Computed values

1. AlGaTi (space group I41/amd): DFT (LDA) ΔE_f -0.5 eV per atom
2. TiSc2CN2 (space group I4/mmm): DFT-r2SCAN ΔE_f -1.7 eV per atom
3. Cu2Ni (space group P-3m1): DFT-PBEsol ΔE_f 0.0 eV per atom
4. zinc silicon nitride (ZnSiN2) (space group R3m): r²SCAN+rVV10 (remark: doubtful: it includes the strain energy of another functional's geometry) ΔE_f -0.7 eV per atom
5. PbFBr (space group P4/nmm): DFT-HSE06 ΔE_f -1.7 eV per atom
6. YCdAl4 (space group F-43m): AM05 ΔE_f -0.2 eV per atom
7. SnInPt4 (space group Pmc21): DFT-r2SCAN ΔE_f -0.4 eV per atom
8. PaPbRb2Se4 (space group P2/m): r²SCAN+rVV10 ΔE_f -1.4 eV per atom
9. PdMoTe4 (space group P21/c): DFT-HSE06 ΔE_f -0.2 eV per atom
10. Ga3Mn6Cr (space group P21/m): DFT-r2SCAN ΔE_f -0.1 eV per atom
11. BiFeBr4 (space group P4/nnc): DFT-r2SCAN ΔE_f -0.7 eV per atom
12. Al3IrSc6 (space group P21/m): DFT-r2SCAN ΔE_f -0.5 eV per atom
13. CsHP2MoO9 (space group P21/c): WC (remark: doubtful: it includes the strain energy of another functional's geometry) ΔE_f -2.1 eV per atom
14. In6AgLa (space group Cmmm): DFT-r2SCAN ΔE_f -0.2 eV per atom
15. Mn2Sc2Si2C (space group I4/mmm): DFT-r2SCAN ΔE_f -0.6 eV per atom
16. Hf3Pt12Ga (space group P4/mmm): DFT-r2SCAN ΔE_f -1.0 eV per atom
17. Pa2CdC (space group P63/mmc): DFT-PBEsol ΔE_f -0.2 eV per atom
18. V2NbLaSe5 (space group P1): r²SCAN+rVV10 ΔE_f -1.3 eV per atom
19. dititanium trioxide (Ti2O3) (space group Fddd): r²SCAN+U ΔE_f -3.1 eV per atom [experiment: Ti2O3 (R-3c): formation enthalpy = -1520.8 kJ/mol, or -3.1525 eV/atom (298 K)]
20. Hf2TaSe6 (space group R-3): rev-vdW-DF2 ΔE_f -1.1 eV per atom
21. Al7N3Sb4 (space group R3): DFT-PBEsol ΔE_f -0.4 eV per atom
22. Hf4SrBa3O12 (space group I4/mmm): DFT-r2SCAN ΔE_f -3.6 eV per atom
23. SnCuY (space group Pnma): DFT-r2SCAN ΔE_f -0.6 eV per atom
24. Y8CoZn2 (space group C2/m): DFT-r2SCAN ΔE_f -0.1 eV per atom
25. YNi5Ga7 (space group Imm2): DFT-r2SCAN ΔE_f -0.5 eV per atom
26. IrNaTe2 (space group P63/mmc): DFT-r2SCAN (remark: doubtful: two programs disagree under PBEsol) ΔE_f -0.5 eV per atom
27. Ti3ScC3 (space group Pm-3m): DFT-r2SCAN ΔE_f -0.6 eV per atom
28. TiSb2 (space group P4/nmm): DFT-HSE06 (remark: doubtful: it includes the strain energy of another functional's geometry) ΔE_f -0.3 eV per atom
29. MgYPt2 (space group Fm-3m): LAK (remark: doubtful: it includes the strain energy of another functional's geometry) ΔE_f -1.1 eV per atom
30. Mg2EuSb2 (space group P-3m1): r²SCAN+D4 ΔE_f -0.9 eV per atom
31. ZrTiZn (space group I4mm): RPA@r²SCAN ΔE_f -0.2 eV per atom
32. Sb3SiSe6 (space group R3): DFT-r2SCAN ΔE_f -0.2 eV per atom